When CuInS2 (I-42d) is measured, the Debye temperature is 273 K (T -> 0 K). According to BLYP, chalcopyrite copper indium sulfide has a longitudinal sound speed of 4.49 km/s, a transverse sound speed c_T of 2.42 km/s and a T_D of 278 K. Measurements on InAs (F-43m) find a longitudinal speed of sound of 4.28 km/s, a transverse speed of sound of 2.35 km/s and a Debye temperature of 250.9 K (zincblende, 0 K, calorimetric). According to SCAN, cubic indium arsenide (F-43m) has a longitudinal sound speed of 4.14 km/s, a transverse sound speed c_T of 2.26 km/s and a T_D of 244 K. At the r²SCAN+rVV10 level, non-crystalline Si24.6Y5.6B4.9O64.9 (remark: a learned potential made the glass) shows a longitudinal speed of sound of 5.14 km/s and a shear sound velocity of 2.95 km/s. According to r²SCAN+rVV10, non-crystalline Si27.3B14.7O20.3N37.7 (remark: a learned potential made the glass) has a longitudinal speed of sound of 8.49 km/s and a shear sound velocity of 4.87 km/s. At the AM05 level, tetragonal NaAlGe (P4/nmm) shows a longitudinal sound speed of 4.59 km/s, a transverse sound speed c_T of 2.65 km/s and a T_D of 316 K. According to revTPSS, CdI2-type hafnium ditelluride has a longitudinal sound speed of 2.46 km/s, a transverse sound speed c_T of 1.58 km/s and a T_D of 161 K. At the r²SCAN+rVV10 level, amorphous Si65B27Al8 oxide (remark: a learned potential made the glass; the cells have voids) shows a longitudinal speed of sound of 5.25 km/s and a shear sound velocity of 3.15 km/s. According to BEEF-vdW, hexagonal CeNi2Al3 (P6/mmm) has a longitudinal sound speed of 5.97 km/s, a transverse sound speed c_T of 3.53 km/s and a T_D of 458 K.